Crystal & Symmetry & Method & Result \\
\hline
fluorite CdF2 & Fm-3m & rev-vdW-DF2 & unit cell volume 159.7 Å³; number of formula units Z 4 \\
A15 Ti3Ir & Pm-3n & DFT-r2SCAN & unit cell volume (8 atoms) 124.9 Å³ \\
triclinic In$_2$Ge$_2$Te$_5$ & P1 & r2SCAN+rVV10 & unit cell volume 601.2 Å³; number of atoms in the cell 18 \\
tetragonal Mn-Co-Pd-Ni compound MnCo$_3$Pd$_2$Ni$_2$ & P$\bar{4}$m2 & DFT (LDA) & unit cell volume (Z = 1) 91.47 Å³; volume per atom 11.43 Å³ \\
La2Au3Si & Pmm2 & DFT-r2SCAN & unit cell volume (Z = 1) 143.9 Å³; volume per atom 23.98 Å³ \\
orthorhombic Ti$_4$GaB$_6$ (titanium gallium boride) & Cmmm & DFT-r2SCAN & unit cell volume 213.4 Å³; number of formula units Z 2 \\
trigonal BaCaCu$_2$Si$_2$ (barium calcium copper silicide) & P$\bar{3}$m1 & DFT-r2SCAN & unit cell volume 135.2 Å³; number of formula units Z 1; volume per atom 22.54 Å³ \\
TaV2C2 & C2/m & DFT-r2SCAN & unit cell volume 445.6 Å³; number of atoms in the cell 40; volume per atom 11.14 Å³ \\
orthorhombic La$_{12}$InSi$_5$ (lanthanum indium silicide) & Immm & DFT-r2SCAN & unit cell volume 1110 Å³; number of atoms in the cell 36; volume per atom 30.84 Å³ \\
Heusler Ni$_2$CuSn & - & r2SCAN+SOC & unit cell volume 207.0 Å³; number of formula units Z 4 \\
tetragonal Y-Ni-Pd compound Y$_3$Ni$_2$Pd & P4/mmm & DFT-r2SCAN & unit cell volume 119.3 Å³; number of formula units Z 1; volume per atom 19.89 Å³ \\
monoclinic Cu$_{16}$In$_7$VO$_{32}$ (copper indium vanadium oxide) & C2 & r2SCAN+U & unit cell volume (112 atoms) 1141 Å³ \\
monoclinic TiTaO$_4$ (titanium tantalum oxide) & P2$_1$/c & DFT-r2SCAN & unit cell volume 136.1 Å³; number of formula units Z 2 \\
rhombohedral CdZnS$_2$ (cadmium zinc sulfide) & R3m & r2SCAN+rVV10 & unit cell volume (hexagonal axes, 24 atoms) 529.8 Å³ \\
WZ gallium monoarsenide & - & GFN1-xTB (tight binding) & unit cell volume (4 atoms) 96.31 Å³ \\
ScVB4 & Immm & SevenNet-l3i5 (machine-learned potential) & unit cell volume 105.5 Å³; number of atoms in the cell 12 \\
L12 TiPd$_3$ & - & DFT-PBEsol & unit cell volume (Z = 1) 57.78 Å³; volume per atom 14.44 Å³ \\
hexagonal Tc$_2$N (technetium nitride) & P6$_3$/mmc & DFT-r2SCAN & unit cell volume (6 atoms) 66.78 Å³ \\
triclinic C$_{14}$H$_{13}$N$_5$O$_5$S & P$\bar{1}$ & r2SCAN+rVV10 & unit cell volume 717.4 Å³; number of formula units Z 2 \\
CoAl5 & R-3c & DFT-PBEsol & unit cell volume (hexagonal axes, 36 atoms) 516.7 Å³ \\
rhombohedral LaSb$_5$O$_{12}$ & R$\bar{3}$m & revPBE & unit cell volume (hexagonal axes, 54 atoms) 836.5 Å³ \\
zinc-blende SnGe & - & MACE-MPA-0 (machine-learned potential) & unit cell volume 227.8 Å³; number of formula units Z 4 \\
δ-aluminium oxide hydroxide & Pmn2$_1$ & r2SCAN+U & unit cell volume (8 atoms) 56.40 Å³ \\
HfZrC2 & P4/mmm & DFT-PBE & unit cell volume 50.63 Å³; number of formula units Z 1; volume per atom 12.66 Å³ \\